DFT results

Crystal, Symmetry, Theory, Result
SrMnO3, P6_3/mmc, PET-OMat-S (machine-learned potential), unit cell volume 130.0 Å³; number of formula units Z 2
Si3C, R-3m, BEEF-vdW, "cell volume V (hexagonal axes, Z = 6) 360.8 Å³; volume per atom 15.03 Å³"
V5Zn2, I4/mmm, r²SCAN, unit cell volume 195.3 Å³; number of atoms in the cell 14
Ba2CuSe3, P4/nmm, HSE06, volume of the conventional unit cell (Z = 2) 353.4 Å³; volume per atom 29.45 Å³
Tl3(SO4)F, P-43m, r2SCAN+rVV10, conventional cell volume 169.3 Å³; number of atoms in the cell 9; volume per atom 18.81 Å³
BiSn5Se6, P2_1/m, rev-vdW-DF2, unit cell volume 652.3 Å³; number of atoms in the cell 24
SnSi3O8, R3m, SevenNet-0 (machine-learned potential), volume of the conventional unit cell (hexagonal axes) 713.2 Å³; number of formula units Z 3
AgYF4, P4/mmm, r²SCAN, unit cell volume (Z = 1) 85.17 Å³
K2PbBi3, R-3m, r²SCAN, "unit-cell volume (hexagonal axes, Z = 3) 648.0 Å³; volume per atom 36.00 Å³"
CsCl-type GdMg, -, PBE, unit cell volume 56.42 Å³; number of formula units Z 1
InAlO3, Cm, PBE, cell volume V (20 atoms) 238.6 Å³; volume per atom 11.93 Å³
ReRh2, Immm, r2SCAN-L, volume of the unit cell (6 atoms) 85.09 Å³
rock-salt LiCl, Fm-3m, PET-OMat-S (machine-learned potential), volume of the unit cell 136.0 Å³; number of atoms in the cell 8
V3Ga, P6_3/mmc, MACE-MPA-0 (machine-learned potential), unit cell volume (Z = 2) 110.3 Å³; volume per atom 13.79 Å³
Cd2PtSn, Cmc2_1, r²SCAN, cell volume V (16 atoms) 336.8 Å³
SrCu2Sb2, P-3m1, MACE-MPA-0 (machine-learned potential), cell volume 128.5 Å³; number of formula units Z 1